Simulation summary

We ran BEEF-vdW on antiperovskite Co3InN and found that its cell volume (5 atoms) is 57.75 Å³.

We ran r²SCAN on SrO2 (#205) and found that its cell volume (Z = 4) is 190.6 Å³ and its volume per atom is 15.88 Å³.

We ran r²SCAN on Li2B2Se5 (#15) and found that its unit-cell volume (Z = 4) is 669.6 Å³ and its volume per atom is 18.60 Å³.

We ran r²SCAN on SrMgAg2 (#62) and found that its unit cell volume is 407.7 Å³, its number of formula units Z is 4 and its volume per atom is 25.48 Å³.